Task: estimate the r2SCAN+U result for CaFe$_2$(SeO$_3$)$_4$ in P1.
Answer: hole mass (at 8° from [011]) 2.8 m_e, hole mass (at 17° from [11−1]) 4.3 m_e and hole mass (at 24° from [1−11]) 15 m_e